First-principles data

formula & theory & remark & result \\
\hline
TiIr$_{3}$(110) on Cu$_{3}$NbSe$_{4}$(110), coincidence cell 2 & r²SCAN+rVV10 & this method failed a lab check: work of separation & separation work 2.94 J/m2 \\
Al(111) on TiSe$_{2}$(0001) & r²SCAN+rVV10 & - & separation work 0.737 J/m2; shortest interfacial contact distance 2.59 Å; Φ(Al) − Φ(TiSe$_{2}$) -1.40 eV \\
TbMg(110) on La$_{4}$Ti$_{3}$O$_{12}$(10$\bar{1}$4), coincidence cell 4 & r²SCAN+rVV10 & this method failed a lab check: work of separation & separation work 1.82 J/m2 \\
BaO(100) on AlInN$_{2}$(100) [wurtzite (11-20)] & r²SCAN+rVV10 & - & separation work 2.04 J/m2; shortest interfacial contact distance 1.87 Å; interfacial dipole shift -4.39 eV \\
Fm-3m Pt(111) on Pnma NiSi(111) & r²SCAN+rVV10 & - & separation work 4.50 J/m2; shortest interfacial contact distance 2.25 Å; Φ(Pt) − Φ(NiSi) 0.985 eV \\
NbSb$_{2}$(20$\bar{1}$) on Pt$_{2}$Te$_{3}$(0001) & r²SCAN+rVV10 & - & separation work 0.42 J/m2; shortest interfacial contact distance 3.26 Å; Φ(NbSb$_{2}$) − Φ(Pt$_{2}$Te$_{3}$) 0.21 eV \\
CuTe(001) on ferroelectric orthorhombic HfO$_{2}$(100) & r²SCAN+rVV10 & this method failed a lab check: work of separation & separation work 0.30 J/m2 \\
film of CuAu(101) on TiN(110) & r²SCAN+rVV10 & - & ideal work of separation (W$_{sep}$) 2.32 J/m2; work of adhesion (lesser of the work of separation and twice the metal surface energy) 2.32 J/m2; contact angle 49.3 °; interfacial distance 2.23 Å \\
MnPt(110) on PtSi(101) & r²SCAN+rVV10 & - & separation work 3.50 J/m2; shortest interfacial contact distance 2.42 Å; Φ(MnPt) − Φ(PtSi) -0.62 eV \\
YPO$_{4}$(100) on cubic ZrO$_{2}$(111) & r²SCAN+rVV10 & - & separation work 1.46 J/m2; shortest interfacial contact distance 2.15 Å; interfacial dipole shift 0.377 eV \\
Sn(100) on Mo-ended Mo3Si(110) (A15 structure) & r²SCAN+rVV10 & - & ideal work of separation (W$_{sep}$) 3.36 J/m2; contact angle 0 °; interfacial distance 1.73 Å \\
In(101) on TaB(001), coincidence cell 3 & r²SCAN+rVV10 & - & separation work 2.53 J/m2; shortest interfacial contact distance 2.40 Å; Φ(In) − Φ(TaB) 0.321 eV \\
I-42d ZnGeP2(110) on P21/m ZrSe3(001) & r²SCAN+rVV10 & - & separation work 0.33 J/m2; shortest interfacial contact distance 3.09 Å; interfacial dipole shift 0.36 eV \\
AlInAs$_{2}$(112) [zincblende (110)] on InGaAs$_{2}$(100) [zincblende (110)], coincidence cell 4 & r²SCAN+rVV10 & - & separation work 1.59 J/m2; shortest interfacial contact distance 2.46 Å; potential step due to the interface dipole -0.12 eV \\
Cr(100) on NiSi(111) & r²SCAN+rVV10 & - & separation work 3.44 J/m2; shortest interfacial contact distance 2.41 Å; Φ(Cr) − Φ(NiSi) -0.951 eV \\
Ta$_{3}$N$_{5}$(110) on BiOF(001) & r²SCAN+rVV10 & - & separation work 0.96 J/m2; shortest interfacial contact distance 2.15 Å; interfacial dipole shift 0.95 eV \\